We ran DFT (r2SCAN) on Na₅Np₃O₁₂ in P6̄2m, No. 189 and found that its total magnetic moment per atom is 0.00 μB/atom.